[DFT (r2SCAN)] Ta5Mo (C2/m): unscreened plasma energy of free electrons = 6.90 eV, least unscreened plasma energy over polarisations = 5.65 eV, lowest plasmon = 22.07 eV, plasmonic quality −ε1/ε2 at 633 nm = 0.07, sunlight absorbed by an opaque piece = 35 %, daylight through a 10 nm film = 29 %